Computed values

PBEsol predicts that Ru₄YSi₆ (I4̄2m) (under uniaxial strain of -4.5% in the [110] direction) has a calculated electronic band gap of 0.00 eV. HSE06 predicts that CsNa(ClO4)2 (R-3m) has a calculated electronic band gap of 7.83 eV.